First-principles data

At the r2SCAN+rVV10 level, Ca5Sb2Te2 (Cmce) shows a unit cell volume of 1118 Å³ and a number of formula units Z of 4.